Calculated properties

Q: What does r2SCAN meta-GGA give for hexagonal ScSb [P6_3/mmc]?
A: The unit cell volume is 103.9 Å³, the number of atoms in the cell is 4 and the volume per atom is 25.97 Å³.

Task: estimate the WC result for O3-NaCoO2 [R-3m].
Answer: unit cell volume (hexagonal axes, Z = 3) 112.5 Å³ and volume per atom 9.378 Å³

Q: What does vdW-DF-cx give for cubic W [Im-3m]?
A: The unit cell volume is 31.77 Å³, the number of atoms in the cell is 2 and the volume per atom is 15.89 Å³.

Task: estimate the DFT (PBE) result for L12 Fe3Pd.
Answer: unit cell volume (Z = 1) 51.86 Å³

Task: estimate the r2SCAN meta-GGA result for monoclinic NiSi2 [C2/m].
Answer: unit cell volume (Z = 4) 155.7 Å³

Task: estimate the vdW-DF-cx result for trigonal SnGeS4 [P-3m1].
Answer: unit cell volume 125.8 Å³ and number of formula units Z 1

Q: What does DFT-LDA give for trigonal Fe2Co [P-3m1]?
A: The unit cell volume is 63.55 Å³ and the number of formula units Z is 2.

Task: estimate the MACE-MPA-0 (machine-learned potential) result for tetragonal CrPt5 [P4/mmm].
Answer: unit cell volume 90.81 Å³ and number of atoms in the cell 6

Q: What does PET-OMat-S (machine-learned potential) give for η-TiNi3?
A: The unit cell volume is 186.5 Å³ and the number of atoms in the cell is 16.

Q: What does revPBE0 give for AlB4P3As2 [R3m]?
A: The unit cell volume (hexagonal axes) is 424.0 Å³ and the number of formula units Z is 3.

Q: What does r2SCAN+rVV10 give for monoclinic Tl2Sn2Se3 [C2/c]?
A: The unit cell volume is 829.9 Å³ and the number of formula units Z is 4.

Task: estimate the r2SCAN+U result for NiNb2O4(SeO3)2 [P-1].
Answer: unit cell volume 196.6 Å³ and number of atoms in the cell 15